First-principles data

Calculations on the (301) surface plane of Ag1 Li3 Zn1 in P2_1/m with r²SCAN yield a work function Φ of 3.2 eV.